Simulation summary

Ir(001) on YF3(010) (β-YF3 structure) by r²SCAN+rVV10 → equilibrium interfacial distance d_0 2.39 Å
Zn13Al2 in R-3m, neutral zinc vacancy (6-fold site), supercell of 30 atoms, under aluminum-rich conditions by PET-OMat-S (machine-learned potential) → E_f 0.42 eV
LiCeOTe in P4/nmm by r²SCAN → E_hull 10 meV/atom, cohesive energy of the solid 5.11 eV per atom, theoretical density 5.70 g/cc, energy of formation including the spin-orbit interaction -2.440 eV per atom
KB2TaO6 in Pmn21, neutral B vacancy, 40-atom cell, from the pure elements by HSE (remark: doubtful: it includes the strain energy of another functional's geometry) → E_f 9.46 eV
WHfS3Se in P3m1 by r²SCAN+rVV10 → calculated band gap E_g 0.00 eV
Sc8N5 in R-3m by r²SCAN → average on-site harmonic force constant for scandium 187 N/m, average on-site harmonic force constant for nitrogen 179 N/m
Rb2AgLuF6 in I4/m by HSE → calculated band gap E_g 5.02 eV
Y3HfFe8 in R3m by r²SCAN with spin–orbit coupling → magnetic anisotropy constant K 0.27 MJ/m³, magnetic anisotropy ΔE 0.041 meV per magnetic atom, μ₀H_a 0.80 T, magnetic hardness parameter κ 0.69, theoretical (BH)_max 146 kJ/m³, magnetization due to electron spin 0.86 T